Simulation summary

Compound  Symmetry  Case  Theory  Remark  Result
SnₓLa₁₋ₓTe (x = 0.733)  #225  randomly substituted solid solution  r2SCAN+rVV10  The cell didn't keep the structure that is given, since its atoms moved up to 1.9 Å from their sites, so its values are those of a distorted form  mixing energy 19.8 meV/atom; interaction parameter 0.202 eV per shared site; density 6.12 g/cm³; volume above Vegard's law 6.2 %
CdTe0.114S0.886  F-43m  random alloy  r2SCAN+rVV10  -  mixing energy 11.3 meV/atom; interaction parameter 0.223 eV per shared site; density 4.97 g/cm³; volume above Vegard's law -0.3 %
NiₓMn₁₋ₓO (x = 0.5)  #225  randomly substituted solid solution  r2SCAN+U  -  mixing energy 11.4 meV/atom; interaction parameter 0.091 eV per shared site; density 6.03 g/cm³
PbₓBa₁₋ₓTe (x = 0.486)  #225  randomly substituted solid solution  r2SCAN+rVV10  -  mixing energy 30.6 meV/atom; interaction parameter 0.245 eV per shared site; density 6.39 g/cm³; volume above Vegard's law 0.5 %
ScₓY₁₋ₓS (x = 0.5)  #225  randomly substituted solid solution  r2SCAN meta-GGA  -  mixing energy 22.4 meV/atom; interaction parameter 0.180 eV per shared site; density 4.23 g/cm³; volume above Vegard's law 0.6 %
GdₓEr₁₋ₓPdSi (x = 0.75)  #59  randomly substituted solid solution  r2SCAN meta-GGA  -  mixing energy 2.0 meV/atom; interaction parameter 0.032 eV per shared site; density 8.62 g/cm³; volume above Vegard's law 0.0 %
CuAlₓIn₁₋ₓSe₂ (x = 0.75)  #122  randomly substituted solid solution  r2SCAN meta-GGA  -  mixing energy 5.1 meV/atom; interaction parameter 0.108 eV per shared site; density 5.03 g/cm³; volume above Vegard's law 0.0 %
Sc0.5Hf0.5N  Fm-3m  random alloy  r2SCAN meta-GGA  -  mixing energy -76.7 meV/atom; interaction parameter -0.614 eV per shared site; density 9.12 g/cm³; volume above Vegard's law -0.3 %
Au0.746Rh0.254  Fm-3m  random alloy  r2SCAN meta-GGA  -  mixing energy 108.8 meV/atom; interaction parameter 0.574 eV per shared site; density 17.37 g/cm³; volume above Vegard's law 0.2 %
Cu₂ZnSi₀.₀₈₃Ge₀.₉₁₇Te₄  #121  randomly substituted solid solution  r2SCAN+rVV10  -  mixing energy 0.1 meV/atom; interaction parameter 0.010 eV per shared site; density 6.00 g/cm³; volume above Vegard's law 0.0 %
CaₓTm₁₋ₓNi₂Ge₂ (x = 0.5)  #139  randomly substituted solid solution  r2SCAN meta-GGA  -  mixing energy 4.4 meV/atom; interaction parameter 0.088 eV per shared site; density 7.66 g/cm³; volume above Vegard's law -0.1 %
VₓTa₁₋ₓB₂ (x = 0.25)  #191  randomly substituted solid solution  r2SCAN meta-GGA  -  mixing energy 7.0 meV/atom; interaction parameter 0.111 eV per shared site; density 10.66 g/cm³; volume above Vegard's law 0.8 %
AgInₓGa₁₋ₓTe₂ (x = 0.1)  #122  randomly substituted solid solution  r2SCAN+rVV10  -  mixing energy 1.2 meV/atom; interaction parameter 0.052 eV per shared site; density 5.96 g/cm³; volume above Vegard's law 0.0 %
Ba2Mg0.25Zn0.75TeO6  Fm-3m  random alloy  r2SCAN meta-GGA  -  mixing energy -0.2 meV/atom; interaction parameter -0.011 eV per shared site; density 6.80 g/cm³; volume above Vegard's law 0.0 %
BₓGa₁₋ₓAs (x = 0.927)  #216  randomly substituted solid solution  r2SCAN meta-GGA  -  mixing energy 52.4 meV/atom; interaction parameter 1.553 eV per shared site; density 5.24 g/cm³; volume above Vegard's law 0.1 %
TiₓMn₁₋ₓB₂ (x = 0.5)  #191  randomly substituted solid solution  r2SCAN meta-GGA  -  mixing energy 56.1 meV/atom; interaction parameter 0.673 eV per shared site; density 4.88 g/cm³; volume above Vegard's law 1.1 %
CdₓZn₁₋ₓSe (x = 0.114)  #216  randomly substituted solid solution  r2SCAN+rVV10  -  mixing energy 5.6 meV/atom; interaction parameter 0.110 eV per shared site; density 5.40 g/cm³; volume above Vegard's law -0.1 %
LaₓY₁₋ₓNbO₄ (x = 0.75)  #15  randomly substituted solid solution  r2SCAN meta-GGA  -  mixing energy 7.4 meV/atom; interaction parameter 0.237 eV per shared site; density 5.78 g/cm³; volume above Vegard's law 0.1 %
TiₓZn₁₋ₓNiSb (x = 0.75)  #216  randomly substituted solid solution  r2SCAN meta-GGA  -  mixing energy -39.6 meV/atom; interaction parameter -0.633 eV per shared site; density 7.50 g/cm³; volume above Vegard's law -0.1 %
(MoₓNi₁₋ₓ)₂B (x = 0.75)  #140  randomly substituted solid solution  r2SCAN meta-GGA  -  mixing energy 87.2 meV/atom; interaction parameter 0.698 eV per shared site; density 8.95 g/cm³; volume above Vegard's law 2.0 %
Cu₂ZnSi₀.₃₃₃Ge₀.₆₆₇Te₄  #121  randomly substituted solid solution  r2SCAN+rVV10  -  mixing energy 0.3 meV/atom; interaction parameter 0.010 eV per shared site; density 5.94 g/cm³; volume above Vegard's law 0.0 %
MoₓCr₁₋ₓTe₂ (x = 0.875)  #194  randomly substituted solid solution  r2SCAN+rVV10  -  mixing energy 15.7 meV/atom; interaction parameter 0.430 eV per shared site; density 7.43 g/cm³; volume above Vegard's law 0.0 %
LuVₓNi₁₋ₓO₃ (x = 0.25)  #62  randomly substituted solid solution  r2SCAN+U  -  mixing energy -79.3 meV/atom; interaction parameter -2.114 eV per shared site; net spin moment 0.25 μB/atom; density 8.74 g/cm³; volume above Vegard's law 1.7 %
LaₓY₁₋ₓAgSb₂ (x = 0.75)  #129  randomly substituted solid solution  r2SCAN+rVV10  -  mixing energy 3.8 meV/atom; interaction parameter 0.081 eV per shared site; density 7.67 g/cm³; volume above Vegard's law 0.1 %